Within r2SCAN, the (0001) surface of indium niobium oxide (InNbO3) (space group R-3, no. 148) is found to have an adsorption energy of O from the exchange-correlation functional chosen for this run of 3.34 eV.